Crystal	Symmetry	System	Functional	Result	measured
MgHgZnSe<sub>3</sub>	P3m1	-3% biaxial strain in the (11-20) plane	Hartree-Fock	calculated lowest direct bandgap 7.037 eV	-
ordered In<sub>0.25</sub>Ga<sub>0.75</sub>Sb	P-4m2	-	HSE12s	calculated lowest direct bandgap 0.617 eV	In0.25Ga0.75Sb (alloy, F-43m): band gap 0.5 eV (polycrystal, 300 K, electrical and optical)
Mg<sub>2</sub>CdZnSe<sub>4</sub> (100)	I-42m	14.8 Å film	HISS	calculated lowest direct bandgap 1.858 eV	-
Li<sub>3</sub>ReO<sub>4</sub>	I-42m	at 5 GPa	SCAN+rVV10	calculated lowest direct bandgap 0.718 eV	-
CaZrN<sub>2</sub>	R-3m	-	DFT-HSE06	calculated lowest direct bandgap 2.157 eV	-
ZrSeHI	-	freestanding sheet, two layers, turned 180°, Se over I	rev-vdW-DF2	calculated lowest direct bandgap 0.357 eV	-
ScNaTe<sub>2</sub>	P-42<sub>1</sub>m	-	GW (G0W0@r2SCAN)	calculated lowest direct bandgap 1.755 eV	-
NiO<sub>2</sub>	-	freestanding sheet, two layers, parallel, O over a deeper O	DFT (LDA)	calculated lowest direct bandgap 1.312 eV	-
MgSn2S2Se	Immm	on the lattice of MgPb2S2Se	mBEEF	calculated lowest direct bandgap 1.148 eV	-
Ag<sub>2</sub>BaNb<sub>2</sub>O<sub>7</sub>	I4/mmm	-	DFT-HSE06	calculated lowest direct bandgap 2.993 eV; m<sub>h</sub>* (harmonic average over directions) 1.536 m_e	-
Rb<sub>3</sub>TeH	Pm-3m	-	DFT (LDA)	calculated lowest direct bandgap 2.374 eV	-
ZnH4O2Br2	C2/m	-	DFT-HSE06	calculated lowest direct bandgap 4.867 eV	-
Zn<sub>4</sub>SeTe<sub>2</sub>S	Cm	+1.6% uniaxial strain along [001], other dimensions held	DSH	calculated lowest direct bandgap 2.050 eV	-
SrAg2S2	I41/amd	-	PBE0	calculated lowest direct bandgap 3.750 eV	-
CdBr2	-	sheet, two layers, parallel, Br over Br	GLLB-SC	calculated lowest direct bandgap 5.306 eV	-
Mo<sub>3</sub>SSe<sub>4</sub>Te	Cm	-3.6% biaxial strain in the (100) plane	HSE06+D3(BJ)	calculated lowest direct bandgap 1.830 eV	-